crystal & space group & theory & remark & result \\
\hline
Sc2Cu2Zn3 & C2/m & DFT-r2SCAN & - & elastic constant (C44) 75.8 GPa; elastic constant (C55) 36.4 GPa; elastic constant (C66) 44.4 GPa; elastic constant (C15) -2.4 GPa; elastic constant (C25) -0.3 GPa; elastic constant (C35) 12.2 GPa \\
Mo2MnB2 & P4/mbm & DFT-r2SCAN & - & elastic constant (C11) 478 GPa; elastic constant (C12) 160 GPa; elastic constant (C13) 177 GPa; elastic constant (C33) 504 GPa; elastic constant (C44) 232 GPa; elastic constant (C66) 191 GPa \\
UNiGa5 & P4/mmm & DFT-r2SCAN & - & elastic constant (C11) 192 GPa; elastic constant (C12) 48.7 GPa; elastic constant (C13) 57.1 GPa; elastic constant (C33) 207 GPa; elastic constant (C44) 63.1 GPa; elastic constant (C66) 60.0 GPa \\
V3MnGa2C2 & P3m1 & DFT-r2SCAN & - & elastic constant (C11) 319 GPa; elastic constant (C12) 76.3 GPa; elastic constant (C13) 115 GPa; elastic constant (C33) 312 GPa; elastic constant (C44) 134 GPa; elastic constant (C14) 1.7 GPa \\
C14H16N6NiO4S2 & P-1 & r²SCAN+rVV10 & - & elastic constant (C45) 0.8 GPa; elastic constant (C46) 3.2 GPa; elastic constant (C56) -0.7 GPa \\
CuMn5(PO4)4 & P21 & r²SCAN+U & - & elastic constant (C11) 168 GPa; elastic constant (C12) 46.6 GPa; elastic constant (C13) 56.2 GPa; elastic constant (C22) 95.6 GPa; elastic constant (C23) 47.4 GPa; elastic constant (C33) 112 GPa \\
Sc6Ge2PSe3 & C2/m & DFT-r2SCAN & - & elastic constant (C46) -7.5 GPa \\
LaY2Mg3Ir2Pt & Amm2 & DFT-r2SCAN & - & elastic constant (C44) 33.5 GPa; elastic constant (C55) 47.3 GPa; elastic constant (C66) 43.7 GPa \\
BaSr2Pd & Cmcm & r²SCAN+rVV10 & - & elastic constant (C44) 4.7 GPa; elastic constant (C55) 11.1 GPa; elastic constant (C66) 10.4 GPa \\
monoclinic europium orthoniobate & - & DFT-r2SCAN & - & elastic constant (C44) 56.3 GPa; elastic constant (C55) 73.2 GPa; elastic constant (C66) 53.0 GPa; elastic constant (C15) 28.0 GPa; elastic constant (C25) 0.2 GPa; elastic constant (C35) -22.6 GPa \\
In3SnBr5 & P2_12_12_1 & r²SCAN+rVV10 & - & elastic constant (C44) 6.0 GPa; elastic constant (C55) 10.3 GPa; elastic constant (C66) 10.2 GPa \\
ZrRuZn2 & Pmmn & DFT-r2SCAN & elastically unstable & elastic constant (C44) -20.4 GPa; elastic constant (C55) 29.4 GPa; elastic constant (C66) 16.3 GPa \\